First-principles data

According to PBEsol, quasi-harmonic to first order, at constant pressure, with the electrons' part, if any, monoclinic Li5Cu3S4 in Pm has a PBEsol specific heat at constant pressure at 300 K of 278 J/(mol K).

At the PBEsol, quasi-harmonic to first order, at constant pressure, with the electrons' part, if any level, tetragonal LiSrSF in P4/nmm shows a PBEsol specific heat at constant pressure at 300 K of 90.4 J/(mol K).

At the PBEsol, quasi-harmonic to first order, at constant pressure, with the electrons' part, if any level, LiLuCo2B8 in Amm2 shows a PBEsol specific heat at constant pressure at 300 K of 197 J/(mol K).

According to PBEsol, quasi-harmonic to first order, at constant pressure, SrCrO4 in P6222 has a PBEsol specific heat at constant pressure at 300 K of 112.8 J/(mol K).

According to PBEsol, quasi-harmonic to first order, at constant pressure, trigonal Na3NdBi2 in P-3m1 has a PBEsol specific heat at constant pressure at 300 K of 152.4 J/(mol K).

According to PBEsol, quasi-harmonic to first order, at constant pressure, with the electrons' part, if any, monoclinic TaPdPt2 in P21/m has a PBEsol specific heat at constant pressure at 300 K of 98.8 J/(mol K).

At the PBEsol, quasi-harmonic to first order, at constant pressure, with the electrons' part, if any level, cubic U2NiGa6 in Fm-3m shows a PBEsol specific heat at constant pressure at 300 K of 225.9 J/(mol K).

According to PBEsol, quasi-harmonic to first order, at constant pressure, monoclinic Ti5Mo5Ge2B4 in Cm has a PBEsol specific heat at constant pressure at 300 K of 333 J/(mol K).

At the PBEsol, quasi-harmonic to first order, at constant pressure level, LiGeBO4 in I-4 shows a PBEsol specific heat at constant pressure at 300 K of 109.9 J/(mol K).

According to PBEsol, quasi-harmonic to first order, at constant pressure, cubic NbB (niobium monoboride) in Fm-3m has a PBEsol specific heat at constant pressure at 300 K of 36.4 J/(mol K).

According to PBEsol, quasi-harmonic to first order, at constant pressure, with the electrons' part, if any, trigonal MgTi2CN2 in P-3m1 has a PBEsol specific heat at constant pressure at 300 K of 109.8 J/(mol K).

According to PBEsol, quasi-harmonic to first order, at constant pressure, tetragonal lanthanum dicarbide (LaC2) has a PBEsol specific heat at constant pressure at 300 K of 60.0 J/(mol K).